Computed values

We ran MACE-MPA-0 (machine-learned potential) on KLaHfScO6 (space group F-43m, cubic) and found that its unit cell volume (Z = 4) is 564.5 Å³ and its volume per atom is 14.11 Å³.

We ran r2SCAN+D4 on Bi2Te3 (space group P-3m1) and found that its unit cell volume (5 atoms) is 180.0 Å³.

When D0a NbNi3 is calculated with DFT (PBE), the unit cell volume is 98.96 Å³, the number of formula units Z is 2 and the volume per atom is 12.37 Å³.

When Mg4ZnCdS6 (space group C2/m, monoclinic) is calculated with HSE06 hybrid DFT, the unit cell volume is 427.9 Å³, the number of formula units Z is 2 and the volume per atom is 17.83 Å³.

We ran r2SCAN meta-GGA on Zr2TiO6 (space group Fddd) and found that its unit cell volume (Z = 8) is 960.5 Å³.

When Pd2SeI2 (space group I41/amd, tetragonal) is calculated with r2SCAN meta-GGA, the unit cell volume is 695.0 Å³ and the number of formula units Z is 4.

When VZnCd2In3 (space group C2/m) is calculated with MACE-MPA-0 (machine-learned potential), the unit cell volume (Z = 2) is 314.6 Å³.

We ran DFT (PBE) on R-Nb2O5 and found that its unit cell volume is 200.2 Å³ and its number of formula units Z is 2.

We ran r2SCAN meta-GGA on CsMgAuSe2 (space group Cmme, orthorhombic) and found that its unit cell volume is 604.8 Å³ and its number of formula units Z is 4.

We ran r2SCAN meta-GGA on AgZn6Al17O32 (space group P-4m2, tetragonal) and found that its unit cell volume is 534.2 Å³, its number of atoms in the cell is 56 and its volume per atom is 9.540 Å³.

When Ac4CuO7 (space group C2/m, monoclinic) is calculated with r2SCAN meta-GGA, the unit cell volume is 402.5 Å³ and the number of formula units Z is 2.

When Mn3Ga (space group P21/m, monoclinic) is calculated with DFT (PBE), the unit cell volume (Z = 2) is 99.48 Å³.

We ran DFT (PBE) on HfNbC2 (space group R-3m, rhombohedral) and found that its unit cell volume (hexagonal axes) is 142.1 Å³ and its number of atoms in the cell is 12.

When Ge (space group P43212, tetragonal) is calculated with DFT (PBEsol), the unit cell volume is 248.2 Å³ and the number of atoms in the cell is 12.

We ran mBEEF on orthorhombic Cu3Ge and found that its unit cell volume is 98.01 Å³ and its number of formula units Z is 2.

When AgGaTe2 (space group P41212, tetragonal) is calculated with r2SCAN meta-GGA, the unit cell volume is 517.6 Å³ and the number of formula units Z is 4.

We ran r2SCAN meta-GGA on RbNH2SO3 (space group Pbca) and found that its unit cell volume (64 atoms) is 837.1 Å³ and its volume per atom is 13.08 Å³.

We ran TPSS on CaSnTeO6 (space group P312, trigonal) and found that its unit cell volume is 124.4 Å³, its number of atoms in the cell is 9 and its volume per atom is 13.82 Å³.

When Fe2TiO5 (space group Cc, monoclinic) is calculated with r2SCAN+U, the unit cell volume is 336.3 Å³ and the number of formula units Z is 4.

We ran r2SCAN+rVV10 on CoCu2GeAs3 (space group P2/c, monoclinic) and found that its unit cell volume (28 atoms) is 460.0 Å³ and its volume per atom is 16.43 Å³.

When SrMgGaAl2 (space group Imm2, orthorhombic) is calculated with TPSS, the unit cell volume is 227.3 Å³ and the number of atoms in the cell is 10.

We ran SCAN+rVV10 on MgCd2ZnSe4 (space group R3m, rhombohedral) and found that its unit cell volume (hexagonal axes, 24 atoms) is 629.0 Å³.

We ran r2SCAN meta-GGA on α-FeP4 (space group P21/c) and found that its unit cell volume (Z = 6) is 431.4 Å³.

When ScWB4 (space group Pbam) is calculated with r2SCAN meta-GGA, the unit cell volume (24 atoms) is 237.4 Å³.